Simulation summary

formula & space group & functional & electron effective mass [mₑ] \\
\hline
Na3PaNb2N6 & C2/m & r2SCAN meta-GGA & 0.80 \\
K2PO2N & Cmcm & r2SCAN meta-GGA & 0.53 \\
RaBe2As2 & I4/mmm & r2SCAN meta-GGA & 0.50 \\
K2Cu3RuF12 & C2 & r2SCAN meta-GGA & 22.00 \\